First-principles data

r2SCAN meta-GGA predicts that lithium tetraselenophosphate (Li$_3$PSe$_4$) (space group I-42m) has a volume of the unit cell of 366.9 Å³ and a number of atoms in the cell of 16.
HSEsol gives cobalt diboride (CoB$_2$) (space group P6$_3$/mmc) a volume of the unit cell (6 atoms) of 44.29 Å³.
DFT-LDA predicts that L12 trititanium aluminide (space group Pm-3m) has a volume of the unit cell (4 atoms) of 62.02 Å³.
r2SCAN meta-GGA gives Cu2MgSnTe4 (space group I-42m) a volume of the unit cell (16 atoms) of 479.0 Å³ and a volume per atom of 29.94 Å³.
PBE+D3(BJ) gives WMoSe$_3$Te (space group P2/m) a volume of the unit cell of 251.3 Å³ and a number of atoms in the cell of 12.
HSE06 hybrid DFT predicts that LiYZr$_7$O$_{16}$ (space group F-43m) has a volume of the unit cell (Z = 4) of 1095 Å³ and a volume per atom of 10.95 Å³.
SevenNet-0 (machine-learned potential) gives Rb$_2$NbBr$_2$I$_4$ (space group C2/m) a volume of the unit cell (Z = 2) of 761.0 Å³.
GGA-PBEsol gives CaHf$_2$Pt$_3$ (space group P4/mmm) a volume of the unit cell (6 atoms) of 115.4 Å³.
r2SCAN meta-GGA gives indium sesquioxide (In$_2$O$_3$) (space group P6$_3$/mmc) a volume of the unit cell (Z = 2) of 134.2 Å³ and a volume per atom of 13.42 Å³.
RPBE gives Hf$_5$CN$_4$ (space group R-3m) a volume of the unit cell (hexagonal axes) of 365.0 Å³ and a number of atoms in the cell of 30.
r2SCAN meta-GGA gives VCo$_2$Ni$_6$Si$_2$ (space group Immm) a volume of the unit cell of 243.3 Å³ and a number of formula units Z of 2.
r2SCAN meta-GGA predicts that Mg$_7$Sn (space group I4/mmm) has a volume of the unit cell of 360.0 Å³ and a number of atoms in the cell of 16.
r2SCAN+rVV10 gives B1 lead(II) telluride a volume of the unit cell (8 atoms) of 274.7 Å³ and a volume per atom of 34.34 Å³.
MS-B86bl gives HfZr$_3$O$_8$ (space group P422) a volume of the unit cell of 135.1 Å³ and a number of formula units Z of 1.
GGA-PBEsol gives rutile niobium dioxide (space group P4$_2$/mnm) a volume of the unit cell of 69.97 Å³ and a number of formula units Z of 2.
MACE-MPA-0+D3(BJ) (machine-learned potential) gives CaAg$_2$GeS$_4$ (space group I222) a volume of the unit cell of 331.5 Å³ and a number of formula units Z of 2.